- NbRh (P4/mmm): PBEsol+DMFT Sommerfeld coefficient 4.272 mJ/(mol K²)
- ZrCr$_6$Ge$_6$ (P6/mmm): PBEsol+DMFT Sommerfeld coefficient 34.14 mJ/(mol K²)
- Fe5InAl4 (P4/mmm): PBEsol+DMFT Sommerfeld coefficient 101.3 mJ/(mol K²)
- V$_5$ReFe$_4$ (P4/mmm): PBEsol+DMFT Sommerfeld coefficient 73.38 mJ/(mol K²)
- MoZrSeTe$_3$ (P3m1), +2.25% shear strain between [11-20] and [0001]: PBEsol+DMFT Sommerfeld coefficient 2.514 mJ/(mol K²)
- MnFe$_5$Co$_6$ (Cmmm): PBEsol+DMFT Sommerfeld coefficient 145.7 mJ/(mol K²)
- Pd2PtGe2 (Cmc21): PBEsol+DMFT Sommerfeld coefficient 4.550 mJ/(mol K²)
- VAg (P4/nmm): PBEsol+DMFT Sommerfeld coefficient 6.020 mJ/(mol K²)
- NbTe$_4$ (P4/mcc), -1.5% biaxial strain in the (100) plane: PBEsol+DMFT Sommerfeld coefficient 3.410 mJ/(mol K²)
- LaTi2AlC (P4/mmm): PBEsol+DMFT Sommerfeld coefficient 18.105 mJ/(mol K²)
- La4CoBiSb (Amm2), +1.5% uniaxial strain along [100]: PBEsol+DMFT Sommerfeld coefficient 14.028 mJ/(mol K²)
- Zr$_3$Nb$_3$Ir$_2$ (Pmm2), +1.12% shear strain between [100] and [001]: PBEsol+DMFT Sommerfeld coefficient 14.152 mJ/(mol K²)
- V$_2$PtS$_4$Se$_2$ (P3m1): PBEsol+DMFT Sommerfeld coefficient 46.908 mJ/(mol K²)
- W$_3$NbSi$_8$ (P4/mmm): PBEsol+DMFT Sommerfeld coefficient 5.05 mJ/(mol K²)
- Co$_2$Ni$_3$ (I4/mmm): PBEsol+DMFT Sommerfeld coefficient 115.40 mJ/(mol K²)
- CoV (Pm-3m), (110) facet, 10.1 Å film: PBEsol+DMFT Sommerfeld coefficient 26.42 mJ/(mol K²)
- VMoSn$_3$Te$_{10}$ (Cm): PBEsol+DMFT Sommerfeld coefficient 35.33 mJ/(mol K²)
- NiV$_2$Se$_6$ (C2/m), sheet, 1 layer: PBEsol+DMFT Sommerfeld coefficient 6.984 mJ/(mol K²)
- Rh8Ir (I4/mmm), at 4 GPa: PBEsol+DMFT Sommerfeld coefficient 29.655 mJ/(mol K²)
- Co$_2$C (Pnnm): PBEsol+DMFT Sommerfeld coefficient 9.624 mJ/(mol K²)
- SnMoSe$_4$ (Cm): PBEsol+DMFT Sommerfeld coefficient 6.900 mJ/(mol K²)
- ZrTaFe$_2$ (P4/mmm): PBEsol+DMFT Sommerfeld coefficient 26.156 mJ/(mol K²)
- TiSeTe (P-3m1): PBEsol+DMFT Sommerfeld coefficient 3.021 mJ/(mol K²)
- cubic perovskite BaNbO$_3$ (Pm-3m): PBEsol+DMFT Sommerfeld coefficient 4.435 mJ/(mol K²)
- La$_2$RuSi (R3m), (11-20) facet, 4.2 Å film: PBEsol+DMFT Sommerfeld coefficient 14.208 mJ/(mol K²)
- Sc$_4$CoZnAlGa (R-3m), 2 + 2 superlattice: PBEsol+DMFT Sommerfeld coefficient 13.592 mJ/(mol K²)
- CuCo$_2$Sn$_2$ (Pmma), -0.8% biaxial strain in the (100) plane: PBEsol+DMFT Sommerfeld coefficient 13.320 mJ/(mol K²)
- LaRh2Zn3 (P6/mmm): PBEsol+DMFT Sommerfeld coefficient 7.812 mJ/(mol K²)
- TiTa3 (C2/m): PBEsol+DMFT Sommerfeld coefficient 15.792 mJ/(mol K²)
- MgNbCo$_2$ (Fm-3m): PBEsol+DMFT Sommerfeld coefficient 19.132 mJ/(mol K²)
- WMn$_2$Si (Fm-3m): PBEsol+DMFT Sommerfeld coefficient 3.820 mJ/(mol K²)
- Co5Pt4 (I4/mmm), (100) surface, 7.8 Å film: PBEsol+DMFT Sommerfeld coefficient 306.72 mJ/(mol K²)